hybrid DFT (HSE06) run on C (space group Fd-3m), O on C's site next to O on C's site finished: (2+/+) level relative to the valence band maximum = 1.57 eV, (2+/+) level's depth below the conduction band minimum = 3.73 eV, (+/0) level relative to the valence band maximum = 2.16 eV, (+/0) level's depth below the conduction band minimum = 3.15 eV, (0/-) level relative to the valence band maximum = 4.17 eV, (0/-) level's depth below the conduction band minimum = 1.13 eV
r2SCAN+rVV10 shifted to the HSE06 gap run on orthorhombic Bi₃AlS₆ (space group Cmc2₁) finished: calculated absorption onset relative to the band gap = 0.22 eV, E_onset (direct absorption, α = 10/μm) = 2.61 eV, coefficient of direct absorption for 589 nm light = 0.00 per μm, theoretical maximum power conversion efficiency of a 0.5 μm thick solar cell from direct absorption = 12.2 %
PET-MAD-S 1.6 (machine-learned potential) run on trigonal GaB₂NSb₂ (space group P3m1) finished: GH = 70.19 GPa, isotropic Young's modulus in the Voigt–Reuss–Hill (VRH) scheme = 171.4 GPa, elastic stiffness coefficient c11 = 209.4 GPa, elastic stiffness coefficient c12 = 57.25 GPa, elastic stiffness coefficient c13 = 36.30 GPa, elastic stiffness coefficient c33 = 244.0 GPa
hybrid DFT (HSE06) run on monoclinic SrMgP₃O₂N₅ (space group P2₁/c), Pm_Sr center (remark: 4f levels left out) finished: (+/0) level relative to the valence band maximum = 4.30 eV, (+/0) level's depth below the conduction band minimum = 1.31 eV, (2-/3-) level relative to the valence band maximum = 5.50 eV, (2-/3-) level's depth below the conduction band minimum = 0.12 eV
DFT (r2SCAN) run on trigonal B₆As₅N (space group P31m) finished: mh* (harmonic average over directions) = 0.326 m₀, maximum phonon frequency at Γ (simulation cell) = 803.7 cm⁻¹, alloy formation enthalpy from the P63mc parent compounds BN and BAs = 226.1 meV atom⁻¹
r2SCAN+U run on poitevinite (CuSO₄·H₂O) finished: largest local moment = 0.77 Bohr magnetons, Js = 0.00 T, energy of the lowest non-ferromagnetic order relative to the ferromagnetic state = -1 meV per magnetic atom
hybrid DFT (HSE06) run on monoclinic ScAg₂BiS₄ (space group P2/m) finished: E_form = -0.80 eV per atom
hybrid DFT (HSE06) run on DyErO2Te (space group P21/m) (remark: 4f levels left out) finished: calculated direct gap Eg^dir = 3.18 eV, calculated band-gap energy (incl. SOC) = 2.49 eV, calculated spin-orbit-corrected direct band-gap energy = 3.09 eV
r2SCAN+rVV10 with HSE06 band edges run on CaZn₂P₂(0001) on a ZrSiO₄(100) substrate finished: valence band step from ZrSiO₄ to CaZn₂P₂ = 4.41 eV, conduction band step from ZrSiO₄ to CaZn₂P₂ = -0.58 eV
r2SCAN+U run on monoclinic Sr₂FeTaO₆ (space group P2₁/c) finished: theoretical density = 6.73 g/cm^3, energy relative to competing phases = -48 meV atom⁻¹
r2SCAN+rVV10 run on cubic HgRhNiIn (space group F-43m), using the MgRhNiIn cell parameters finished: density of states N(E) averaged over approximately EF ± 0.2 eV = 0.571 states/eV per atom, mean Fermi velocity ⟨vF⟩ = 4.970 10⁵ m/s, maximum spin magnetic moment on a single atom = 0.000 Bohr magnetons
DFT (r2SCAN) run on tetragonal Nb₂Ir₂Au (space group P4/mbm) finished: volume = 16.9 A^3/atom
DFT (r2SCAN) run on monoclinic CaNiSn₂ (space group P2₁/m) finished: L* value = 72, a* value = 3, yellowness (b*) = 0.00, C*ab = 3
DFT (r2SCAN) run on monoclinic Y₃Ru₂Si₄ (space group C2/m) finished: average QTAIM atomic volume of Y = 15.2 Å^3, average QTAIM atomic volume of Ru = 21.7 Å^3, average QTAIM atomic volume of Si = 19.9 Å^3
WC run on tetragonal CdCu₈ (space group I4/mmm) finished: density of states N(E) averaged over approximately EF ± 0.2 eV = 0.292 states/eV per atom
r2SCAN+rVV10 run on Rb2HgS2 (space group Pbcm) finished: calculated spin-orbit-corrected direct band-gap energy = 2.47 eV